Simulation summary

Ta2Ru3Ga (space group P4/mmm, tetragonal)
functional: r2SCAN meta-GGA
states at Fermi level with spin-orbit coupling: 0.59 per eV per atom